First-principles data

## Au1 Cu1 (space group I41/amd)
DFT-HSE06 results
lowest zone-centre optic mode frequency (negative when imaginary): 98.31 cm^-1

## Hg2Zn2TeS3 (space group Cm)
SevenNet-0 (machine-learned potential) results
lowest zone-centre optic mode frequency (negative when imaginary): 27.67 cm^-1

## B1 Ga5 P6 (space group Pmm2)
GFN1-xTB (tight binding) results
lowest zone-centre optic mode frequency (negative when imaginary): 67.87 cm^-1

## Au1 Cu1 Lu10 (space group I4/mmm), -1.2% uniaxial strain along [001]
DFT-PBEsol results
lowest zone-centre optic mode frequency (negative when imaginary): 45.53 cm^-1

## Sn1 Ti6 Zn1 (space group Pm-3)
HSEsol results
lowest zone-centre optic mode frequency (negative when imaginary): 121.9 cm^-1

## B2 NiMn (space group Pm-3m), +3% uniaxial strain along [001]
PET-OMat-S (machine-learned potential) results
lowest zone-centre optic mode frequency (negative when imaginary): 239.5 cm^-1

## Sc2HfN2 (space group R-3m)
HSE06+D3(BJ) results
lowest zone-centre optic mode frequency (negative when imaginary): 164.5 cm^-1

## CsPN2 (space group Fd-3m)
DFT-HSE06 results
lowest zone-centre optic mode frequency (negative when imaginary): 148.0 cm^-1

## Fe2 Mn1 Pd1 (space group I4/mmm)
MACE-MPA-0 (machine-learned potential) results
remark: not the ground state; doubtful: it relaxed to a cell whose proportions differ from the given one's by over 8%
lowest zone-centre optic mode frequency (negative when imaginary): 151.8 cm^-1

## Al1 Ga4 N5 (space group I-4m2), on the lattice of In4AlN5
DFT-r2SCAN results
lowest zone-centre optic mode frequency (negative when imaginary): 98.22 cm^-1

## Ga3 In1 Sb4 (space group P-4m2)
DFT-r2SCAN results
lowest zone-centre optic mode frequency (negative when imaginary): 41.72 cm^-1
Tr(κL)/3 at 300 K: 16.12 W/(m K)
300 K lattice thermal conductivity (LTC) transverse to the c axis: 17.57 W/(m K)
c-axis phonon thermal conductivity κph at T = 300 K: 13.24 W/(m K)
Tr(κL)/3 at 300 K with zero isotopic mass variance: 16.33 W/(m K)

## S5 V2 (space group C2/c), on the lattice of Ta2S5
DFT-PBEsol results
lowest zone-centre optic mode frequency (negative when imaginary): 60.84 cm^-1

## Pd2CuAuZn (space group Cmcm)
PET-OMat-S (machine-learned potential) results
lowest zone-centre optic mode frequency (negative when imaginary): 60.55 cm^-1

## Mg5 S4 Te1 (space group I-4m2), +1% biaxial strain in the (001) plane
r²SCAN+D3(BJ)-ATM results
lowest zone-centre optic mode frequency (negative when imaginary): 54.94 cm^-1
average high-frequency dielectric constant: 4.095
long-wavelength index of refraction (isotropic average): 2.024
extraordinary minus ordinary refractive index: -0.005

## As1 Cs1 Zn1 (space group P4/nmm)
DFT-PBEsol results
lowest zone-centre optic mode frequency (negative when imaginary): 49.86 cm^-1

## Al1 K1 O2 (space group P-3m1)
DFT-PBEsol results
lowest zone-centre optic mode frequency (negative when imaginary): 108.7 cm^-1
Tr(κL)/3 at 300 K: 15.45 W/(m K)
300 K lattice thermal conductivity (LTC) transverse to the c axis: 17.17 W/(m K)
c-axis phonon thermal conductivity κph at T = 300 K: 12.01 W/(m K)
Tr(κL)/3 at 300 K with zero isotopic mass variance: 15.55 W/(m K)